DFT results

We ran r2SCAN+rVV10 shifted to the HSE06 gap on LaGa2Br5 (space group C2/c) and found that its optical absorption edge at 1 μm⁻¹ (direct transitions only) is 3.16 eV, its calculated energy difference ΔE (absorption onset minus band gap) is 0.01 eV, its optical absorption edge at 10 μm⁻¹ (direct transitions only) is 3.61 eV, its α_direct at λ = 589 nm is 0.00 per μm and its ideal solar cell efficiency for a 0.5 μm thick absorber with direct absorption only is 3.0 %.

We ran r2SCAN+rVV10 on a film of Pt2Si (112) on K2O (111) and found that its shortest film–substrate distance is 3.20 angstrom and its interfacial dipole is 3.29 eV.

When FrNiAlF6 (space group Imma) is calculated with HSE06, the calculated Eg (direct) is 6.40 eV and the calculated band gap with SOC is 6.33 eV.

When the (100) surface of K2Ag (space group I4/mcm) is calculated with r2SCAN, the vacuum work function is 2.1 eV.

We ran HSE06 + SOC on electron transport in Ag2HgSiTe4 (space group I-42m) and found that its thermopower S with 1e+18 carriers/cm³ at 600 K is -319 μV K⁻¹, its thermopower S with 1e+19 carriers/cm³ at 600 K is -185 μV K⁻¹ and its thermopower S with 1e+20 carriers/cm³ at 600 K is -100 μV K⁻¹.

We ran r2SCAN on Cs3AmF7 (space group Cm) and found that its first-neighbor distance r(Am–F) is 2.15 angstrom and its first-neighbor distance r(Cs–F) is 2.86 angstrom.

When YGaAlN3 (space group P63mc) is calculated with r2SCAN, the cell volume per atom is 13 Å3/atom.

We ran AFQMC on Li4ZnN2 (space group R-3m) and found that its cohesive energy is 2.984 eV per atom.